PBEsol gives cubic titanium tantalum nitride (Ti3TaN) (No. 221) a lowest optical phonon at the zone centre (negative if imaginary) of 185.6 cm⁻¹, an electron-phonon coupling constant λ of 0.313 and an electrons' mean free path at 300 K of 6.667 nm.

SevenNet-0 (machine-learned potential) predicts that monoclinic RbNaI2O6 (No. 6) has a lowest optical phonon at the zone centre (negative if imaginary) of -44.18 cm⁻¹.

PBEsol predicts that monoclinic Y6In3PN2 (No. 12) (fixed Sc6In3PN2 cell) has a lowest optical phonon at the zone centre (negative if imaginary) of 70.14 cm⁻¹.

GFN1-xTB (tight binding) gives GaB3N3As (P3m1) a lowest optical phonon at the zone centre (negative if imaginary) of 104.6 cm⁻¹.

PET-OMat-S (machine-learned potential) gives tetragonal yttrium bismuth oxide (Y2BiO2) (No. 139) (uniaxial strain ε = +3% along [100]) a lowest optical phonon at the zone centre (negative if imaginary) of 56.80 cm⁻¹.

SevenNet-0 (machine-learned potential) predicts that ZnMnO3 (R-3) has a lowest optical phonon at the zone centre (negative if imaginary) of 108.3 cm⁻¹.

LDA predicts that cubic barium rhodium tantalum oxide (Ba2RhTaO6) (No. 225) has a lowest optical phonon at the zone centre (negative if imaginary) of 128.6 cm⁻¹ and a birefringence (extraordinary less ordinary index) of 0.000.

PET-OMat-S (machine-learned potential) predicts that rhombohedral Al5As2Bi3 (No. 160) has a lowest optical phonon at the zone centre (negative if imaginary) of 29.76 cm⁻¹.

r2SCAN predicts that In3GaSeS3 (Pm) (-1% biaxial strain in the (001) plane) has a lowest optical phonon at the zone centre (negative if imaginary) of 44.45 cm⁻¹.

PBEsol predicts that trigonal Cd5HgSe4Te2 (No. 156) (uniaxial strain ε = +1.5% along [11-20]) has a lowest optical phonon at the zone centre (negative if imaginary) of 17.24 cm⁻¹.

r2SCAN gives triclinic aluminum gallium telluride (AlGa3Te6) (No. 1) a lowest optical phonon at the zone centre (negative if imaginary) of 40.06 cm⁻¹.

PBEsol gives Rb4NbO4 (C2/m) a lowest optical phonon at the zone centre (negative if imaginary) of -190.6 cm⁻¹.

AM05 gives WC-type ZrSe (P-6m2) a lowest optical phonon at the zone centre (negative if imaginary) of 238.6 cm⁻¹.

HSE06 predicts that cubic intermetallic Li2PtSn (No. 216) has a lowest optical phonon at the zone centre (negative if imaginary) of 134.3 cm⁻¹.

optB88-vdW predicts that tetradymite-type Sb2SeTe2 (No. 166) (strained +6.75% in shear between [1-100] and [0001]) has a lowest optical phonon at the zone centre (negative if imaginary) of 41.18 cm⁻¹.

PBEsol predicts that Sr2FeO3 (Immm) has a lowest optical phonon at the zone centre (negative if imaginary) of 121.0 cm⁻¹.

HISS predicts that tetragonal intermetallic Au2AgZn (No. 123) (at 6 GPa) has a lowest optical phonon at the zone centre (negative if imaginary) of 75.80 cm⁻¹.

r2SCAN predicts that MgZn2SeTe2 (Imm2) (+6.75% shear strain between [100] and [010]) has a lowest optical phonon at the zone centre (negative if imaginary) of 57.25 cm⁻¹, a mean electronic relative permittivity of 6.410 and a long-wavelength refractive index (mean over directions) of 2.532.

HSE06 gives tetragonal intermetallic LaNb2Ru3 (No. 123) ((100) in-plane biaxial strain of +1.6%) a lowest optical phonon at the zone centre (negative if imaginary) of 59.90 cm⁻¹.

PBEsol predicts that rhombohedral Cd5Se2Te3 (No. 160) has a lowest optical phonon at the zone centre (negative if imaginary) of 21.09 cm⁻¹.

HSE06 gives rhombohedral cadmium hafnium nitride (CdHfN2) (No. 166) (fixed MgHfN2 cell) a lowest optical phonon at the zone centre (negative if imaginary) of 104.6 cm⁻¹.

HSE06 gives monoclinic K2LiAgThO4 (No. 8) a lowest optical phonon at the zone centre (negative if imaginary) of 63.63 cm⁻¹.

Stillinger-Weber (force field) gives rhombohedral Hg2SeTe (No. 160) ((11-20) in-plane biaxial strain of +3%) a lowest optical phonon at the zone centre (negative if imaginary) of 27.46 cm⁻¹.

MACE-MPA-0 (machine-learned potential) gives trigonal intermetallic SrMgZn2Al2 (No. 164) a lowest optical phonon at the zone centre (negative if imaginary) of 73.58 cm⁻¹.

r2SCAN gives trigonal intermetallic CaScAu2Pb2 (No. 164) a lowest optical phonon at the zone centre (negative if imaginary) of 41.54 cm⁻¹.

HISS predicts that cubic Mg2Si has a lowest optical phonon at the zone centre (negative if imaginary) of 267.0 cm⁻¹.

PBEsol predicts that Föppl-structure LiO (uniaxial [11-20] strain of -1.5%, laterally clamped) has a lowest optical phonon at the zone centre (negative if imaginary) of 133.4 cm⁻¹.

PET-OMat-S (machine-learned potential) gives Pb2Ge2STe3 (R3m) (+3.6% biaxial strain in the (0001) plane) a lowest optical phonon at the zone centre (negative if imaginary) of -36.39 cm⁻¹.

PBEsol predicts that cubic scandium rhodium telluride (ScRhTe) (No. 216) ((001) in-plane biaxial strain of +2.25%, no out-of-plane cell relaxation) has a lowest optical phonon at the zone centre (negative if imaginary) of 158.3 cm⁻¹.

r2SCAN+D4 gives tetragonal sodium copper carbide (NaCuC2) (No. 123) (uniaxial strain ε = +1% along [100]) a lowest optical phonon at the zone centre (negative if imaginary) of 99.87 cm⁻¹.

PET-OMAD-S+D3(BJ) (machine-learned potential) gives rhombohedral Sn3SeS5 (No. 146) a lowest optical phonon at the zone centre (negative if imaginary) of 68.87 cm⁻¹.

r2SCAN predicts that Ta4NiPd5 (Cmmm) has a lowest optical phonon at the zone centre (negative if imaginary) of 76.06 cm⁻¹.